Q: What does r²SCAN+rVV10 give for PtCoS4 in P2/m?
A: The net magnetic moment of the monolayer is 1 μB per formula unit, the monolayer thickness between outermost atomic centers is 2.54 Å, the centre-to-centre layer separation in the crystal is 4.75 Å and the minimum interatomic separation between neighbouring layers is 3.03 Å.